compound  space group  theory  result
monoclinic Rh4Ni8Co  C2/m, No. 12  r2SCAN meta-GGA  elastic modulus c44 148 GPa; elastic modulus c55 94.6 GPa; elastic modulus c66 137 GPa; elastic modulus c15 30.2 GPa; elastic modulus c25 10.9 GPa; elastic modulus c35 -35.7 GPa
V8GaC4  C2/m  r2SCAN meta-GGA  elastic modulus c11 405 GPa; elastic modulus c12 118 GPa; elastic modulus c13 125 GPa; elastic modulus c22 401 GPa; elastic modulus c23 135 GPa; elastic modulus c33 383 GPa